DFT results

With r2SCAN+rVV10, we obtain for triclinic Mn₃Sb₄(N₂H₄)₂(OH)₂S₈ (P-1, no. 2) a constant-volume heat capacity (Cv, 50 K) of 136 J/(mol K), a constant-volume heat capacity (Cv, 100 K) of 282 J/(mol K), a constant-volume heat capacity (Cv, 200 K) of 434 J/(mol K), a constant-volume heat capacity (Cv, 298 K) of 502 J/(mol K), a constant-volume heat capacity (Cv, 600 K) of 604 J/(mol K) and a constant-volume heat capacity (Cv, 1000 K) of 666 J/(mol K).

Calculations on HfRuAl2 (F-43m) with PET-OMAD-S (machine-learned potential) yield a min. optical phonon freq. at Γ (imag. as negative) of 133.9 1/cm, a direction-averaged CLTE at room temperature of 12.41 ×10⁻⁶ K⁻¹, an average Grüneisen parameter at room temperature of 2.327, an isobaric heat capacity C_p at room temperature of 93.84 J/(mol K) and a S_298.15 of 127.36 J/(mol K).

With r2SCAN, we obtain for AgZn6Ga (R-3) a distance to the convex hull of 55 meV/atom, a cohesive energy (E_coh) of 1.79 eV atom⁻¹, a DOS at E_F of 0.25 per eV per atom, an unrenormalized Sommerfeld coefficient γ_0 of 4.72 mJ/(mol K²) and a D_calc of 7.80 g/cm3.

Calculations on monoclinic Ca₂LaPt₂ (P2₁/m, no. 11) with r2SCAN yield a distance to the convex hull of 28 meV/atom, a cohesive energy (E_coh) of 4.86 eV atom⁻¹, a DOS at E_F of 0.50 per eV per atom, an unrenormalized Sommerfeld coefficient γ_0 of 5.85 mJ/(mol K²), a D_calc of 7.26 g/cm3 and a spin-orbit-corrected formation energy per atom of -0.933 eV atom⁻¹.

Calculations on orthorhombic ZrAgAl (Cmcm, no. 63) with r2SCAN yield a distance to the convex hull of 61 meV/atom, a cohesive energy (E_coh) of 4.36 eV atom⁻¹, a DOS at E_F of 0.44 per eV per atom, an unrenormalized Sommerfeld coefficient γ_0 of 3.09 mJ/(mol K²) and a D_calc of 6.79 g/cm3.

With PBEsol+DMFT, we obtain for tetragonal Lu₂NbVCo₈ (P-4m2, no. 115) (1/1 superlattice) an electronic specific-heat coefficient γ of 60.16 mJ/(mol K²).

Calculations on Pd2Sn with r2SCAN yield a relative formation volume of -12.2 %, a heat of formation of -167.4 kJ/mol, an E_hull (compound itself excluded from the hull) of -7.5 kJ/mol, a Young's modulus E of 68.7 GPa, an incompressibility of 144 GPa and a modulus of rigidity (G) of 24 GPa.

With r2SCAN, we obtain for cubic ScZrRuPd (F-43m, no. 216) a distance to the convex hull of 94 meV/atom, a cohesive energy (E_coh) of 5.75 eV atom⁻¹, a DOS at E_F of 0.69 per eV per atom, an unrenormalized Sommerfeld coefficient γ_0 of 6.52 mJ/(mol K²) and a D_calc of 8.16 g/cm3.

Calculations on monoclinic Rb₃GaO₃ (C2/m, no. 12) with r2SCAN yield an entropy of lattice vibrations at 50 K of 36.4 J/(mol K), an entropy of lattice vibrations at 100 K of 92.4 J/(mol K), an entropy of lattice vibrations at 200 K of 175.7 J/(mol K), an entropy of lattice vibrations at 298 K of 233.8 J/(mol K), an entropy of lattice vibrations at 600 K of 347.2 J/(mol K) and an entropy of lattice vibrations at 1000 K of 434.0 J/(mol K).

Calculations on non-crystalline Zr₇₃Al₂₇ with r2SCAN (remark: a learned potential made the glass) yield an electronic density of states at the Fermi energy of 0.93 per eV per atom and a bare electronic specific heat coefficient of 2.6 ×10⁻⁴ k_B/K per atom.

With r2SCAN, we obtain for CuMg4O5 (C2/m) a constant-volume heat capacity (Cv, 50 K) of 10 J/(mol K), a constant-volume heat capacity (Cv, 100 K) of 53 J/(mol K), a constant-volume heat capacity (Cv, 200 K) of 142 J/(mol K), a constant-volume heat capacity (Cv, 298 K) of 189 J/(mol K), a constant-volume heat capacity (Cv, 600 K) of 232 J/(mol K) and a constant-volume heat capacity (Cv, 1000 K) of 243 J/(mol K).

Calculations on monoclinic Sc₂IrGe₂ (C2/m, no. 12) with r2SCAN yield a distance to the convex hull of 25 meV/atom, a cohesive energy (E_coh) of 5.54 eV atom⁻¹, a DOS at E_F of 0.41 per eV per atom, an unrenormalized Sommerfeld coefficient γ_0 of 4.80 mJ/(mol K²), a D_calc of 7.83 g/cm3 and a spin-orbit-corrected formation energy per atom of -0.949 eV atom⁻¹.